Simulation summary

r²SCAN+rVV10 predicts that C₈H₁₂MnN₂O₄S (space group Pmc2₁) has a unit cell volume (56 atoms) of 515.2 Å³ and a volume per atom of 9.200 Å³.
mBEEF predicts that Zr₂TaNbGe₂ (space group Immm) has a unit cell volume of 218.6 Å³ and a number of atoms in the cell of 12.
PET-OMAD-S (machine-learned potential) predicts that Be6Te5O (space group P31m) has a unit cell volume of 224.9 Å³, a number of formula units Z of 1 and a volume per atom of 18.74 Å³.
r2SCAN gives Ta₃N₂ (space group Pbcn) a unit cell volume of 246.2 Å³ and a number of atoms in the cell of 20.
r²SCAN+rVV10 gives BaBi₂ (space group P2₁/m) a unit cell volume (Z = 2) of 224.3 Å³ and a volume per atom of 37.38 Å³.
r2SCAN gives Mo2SiAs (space group P-6m2) a unit cell volume of 61.84 Å³ and a number of formula units Z of 1.
PBEsol predicts that Ag₂ZnAsSe₂S₂ (space group C2) has a unit cell volume (Z = 2) of 370.7 Å³.
r2SCAN gives Ti₂PBi (space group P6₃/mmc) a unit cell volume of 150.4 Å³, a number of atoms in the cell of 8 and a volume per atom of 18.81 Å³.
SevenNet-l3i5 (machine-learned potential) gives Mg₂PtAg (space group P4/mmm) a unit cell volume (Z = 1) of 68.34 Å³.
r2SCAN predicts that MoRu (space group P-6m2) has a unit cell volume (2 atoms) of 29.04 Å³.
r2SCAN gives Cs₄K₃RbCd₈Sb₄As₄ (space group P1) a unit cell volume of 795.5 Å³ and a number of atoms in the cell of 24.
WC predicts that Sr₄ZnS₅ (space group I4/mmm) has a unit cell volume (20 atoms) of 499.0 Å³.
MACE-MPA-0 (machine-learned potential) predicts that Cu₄SSeTe₂ (space group P3m1) has a unit cell volume of 179.3 Å³ and a number of formula units Z of 1.
SevenNet-0 (machine-learned potential) gives Ag₇In₃ (space group C2/m) a unit cell volume of 387.6 Å³ and a number of atoms in the cell of 20.
r2SCAN predicts that HfTa2C2 (space group Immm) has a unit cell volume (10 atoms) of 136.8 Å³.
PET-OMat-S (machine-learned potential) predicts that TiNbAl₂ (space group I4/mmm) has a unit cell volume (Z = 2) of 132.0 Å³.
r2SCAN gives Ni₂AuIn₂ (space group P4/mbm) a unit cell volume (10 atoms) of 160.0 Å³.
PBEsol predicts that rock-salt strontium sulphide (space group Fm-3m) has a unit cell volume (Z = 4) of 212.7 Å³ and a volume per atom of 26.59 Å³.
r²SCAN+rVV10 predicts that CuSnSb (space group P3m1) has a unit cell volume of 68.05 Å³ and a number of formula units Z of 1.
r2SCAN gives YSc₂In₂N₅ (space group Cmmm) a unit cell volume of 506.7 Å³ and a number of formula units Z of 4.
rVV10 predicts that Mn5Si2Al (space group I4/mmm) has a unit cell volume of 184.7 Å³ and a number of formula units Z of 2.
r²SCAN+U gives KUNb₆Cl₁₈ (space group R3) a unit cell volume (hexagonal axes) of 1998 Å³ and a number of formula units Z of 3.
PBEsol gives TiTaWMo (space group Pmmm) a unit cell volume of 63.83 Å³ and a number of atoms in the cell of 4.
PBEsol gives magnesium carbodiimide (space group I-4m2) a unit cell volume (8 atoms) of 111.7 Å³.